Computed values

CdSb2 [Pna21] was studied in r2SCAN and r2SCAN+rVV10, where its largest Pockels coefficient equals 2.93 pm/V, its largest n3r equals 127 pm/V and its largest n3r over the permittivity along the field equals 9.32 pm/V.

Within DFT (r2SCAN), GaInN2 [Pmc21] is found to have a largest Pockels coefficient of 2.07 pm/V, a largest n3r of 35.6 pm/V and a largest n3r over the permittivity along the field of 2.87 pm/V.

Within DFT (r2SCAN), WCaON2 [P1] is found to have a largest Pockels coefficient of 45.1 pm/V, a largest n3r of 1224 pm/V and a largest n3r over the permittivity along the field of 22.5 pm/V.

Ga5As2PS3 [Pmm2] was studied in DFT (r2SCAN), where its largest Pockels coefficient equals 2.49 pm/V, its largest n3r equals 53.6 pm/V and its largest n3r over the permittivity along the field equals 4.69 pm/V.

Pb3ZrTi2O9 [Cm] was studied in DFT (r2SCAN), where its largest Pockels coefficient equals 39.1 pm/V, its largest n3r equals 551 pm/V and its largest n3r over the permittivity along the field equals 8.12 pm/V.

aluminium phosphate [P21] was studied in DFT (r2SCAN), where its largest Pockels coefficient equals 0.32 pm/V, its largest n3r equals 0.98 pm/V and its largest n3r over the permittivity along the field equals 0.26 pm/V.